r²SCAN gives Ti2WSn (#123) an absorption cross section per particle volume (C_abs/V) for a small sphere immersed in water, 400 to 700 nm of 10 μm²/μm³ and an absorption cross section per particle volume (C_abs/V) for a small sphere immersed in water, 700 to 1350 nm of 3.6 μm²/μm³.

r²SCAN predicts that the 121Sb Mössbauer effect in YAg2SbS4 (#10) has a Sb IS vs. InSb of -8.37 mm/s, an e²qQ for Sb of -0.50 mm/s, a principal EFG component Vzz at the Sb site of 1.14 ×10²¹ V/m² and a Sb quadrupolar asymmetry parameter ηQ of 0.88.

r²SCAN predicts that PtCuAl2 (Fm-3m) (remark: metallic, and in good metals electrons carry most of the heat) has a bulk modulus divided by modulus of rigidity of 3.84, a longitudinal acoustic velocity of 4.96 km s⁻¹, a transverse elastic wave velocity vt of 2.18 km s⁻¹, an average sound velocity of 2.46 km s⁻¹, a Debye temperature (ΘD) of 306 K and a minimal lattice thermal conductivity (k_min) of 0.91 W/m-K.

PET-OMAD-S (machine-learned potential) gives HgGeS (#31) (remark: without LO-TO splitting) a highest-frequency Γ mode without LO–TO splitting of 271 cm^-1.

r²SCAN gives boron nitride (#6) a magnetic moment per atom of 0.00 Bohr magnetons per atom.

r²SCAN gives YPd2Al5 (Immm) a resistivity × MFP, worst axis of 17.9 ×10⁻¹⁶ Ω m².

HSE predicts that an ilmenite-type zinc metastannate(0001) slab (top layer Zn, then 3 O, from the bulk band edges) has a surface ionization potential (IP) of 7.85 eV.

r²SCAN gives BaGeAs2O8 (#12) (biaxially strained by +0.5% in the (001) plane) a lowest ω_opt(Γ) (< 0 if imaginary) of 63.86 cm^-1.

r²SCAN gives Sc2ZrZn5 (#139) an average net Bader charge per Sc atom of 1.39 e, an average net Bader charge per Zr atom of 1.27 e and an average net Bader charge per Zn atom of -0.81 e.

phonons at Γ and the response to a field (r2SCAN+rVV10) predicts that ZrGe2O6 (#136) (temperature: 900, bands: hse06, carriers: holes, doping: 19) has an εs (AMSET input) of 24.6 and an effective phonon energy for polar optical scattering of 70 meV.

r²SCAN gives the (100) surface of MnNi4Ge (C2/m) (7.5 Å film) an electron work function of 4.29 eV.

r2SCAN with HSE06 band edges predicts that F at the O position (FO) in lithium orthogermanate (#63) (frac. coords [0, 0.2, 0.51], Wyckoff symbol 8f) has a PL FWHM (300 K, hole capture, initial charge 0) of 0.90 eV.

r²SCAN predicts that V2CoIr2CuAl2 (#115) has a D(EF) of 0.28 per eV per atom.

r2SCAN shifted to the HSE06 gap predicts that Rb2FePu3O12 (#12) has a theoretical optical absorption onset relative to Eg of 0.00 eV, a direct absorption onset at α = 10 μm⁻¹ of 2.32 eV, an α at 589 nm (direct transitions only) of 0.00 per μm and an ideal solar cell efficiency η (thickness L = 0.5 μm, direct absorption) of 19.4 %.

r2SCAN with HSE06 band edges predicts that the F self-interstitial (F_i) in Mg2(SeO3)F2 (#62) (under the most favorable growth conditions for the defect) has a formation energy with the Fermi level at midgap of 1.07 eV.

r²SCAN predicts that the 99Ru Mössbauer effect in La3Ru4Si12 (#64) has a mean IS (vs. metallic Ru) of -0.34 mm/s.